DFT results

| Formula | Space group | System | Method | Result |
|---|---|---|---|---|
| LaScNi$_{2}$Sn$_{2}$ | P$\bar{3}$m1 | - | r²SCAN | electrons per atom (filled shells, La 5d) 2.1; band centre from the Fermi level (filled shells, La 5d) -1.99 eV; electrons per atom (filled shells, La 4f) 0.2; band centre from the Fermi level (filled shells, La 4f) -1.32 eV; electrons per atom (filled shells, Sc 3d) 1.9; band centre from the Fermi level (filled shells, Sc 3d) -2.08 eV |
| Ba2Au3Ga | Fmmm | - | r²SCAN | states at the Fermi level per eV per atom of its element (Ba 5d) 0.65; states at the Fermi level per eV per atom of its element (Au 5d) 0.081; states at the Fermi level per eV per atom of its element (Ga 4s) 0.058; states at the Fermi level per eV per atom of its element (Ga 4p) 1.47 |
| Cs2U(PO4)2 | P-3m1 | - | r²SCAN+U | electron mass (in the ab plane) 7.7 m_e |
| Sc0.75Y0.25VO4 | I41/amd | random alloy | HSE06 | theoretical band gap 4.2 eV |